Crystal & Symmetry & Method & Result \\
\hline
Zr2O & P-3m1 & r²SCAN & phonon resistivity ρ$_{ph}$ perpendicular to c at T = 300 K 36.57 micro-ohm cm; c-axis electron-phonon resistivity at 300 K 14.29 micro-ohm cm; e-ph coupling constant 0.359; mean free path l$_e$ of conduction electrons at 300 K 7.297 nm \\
Cs$_3$Np$_3$SnS$_8$ & R-3m & r²SCAN+rVV10 & V$_{zz}$ at the Cs nucleus -14.7 ×10²¹ V/m²; EFG asymmetry (Cs) 0.48; absolute value of the nuclear quadrupole coupling constant of cesium 1.22 MHz; highest Cs NQR frequency 0.256 MHz \\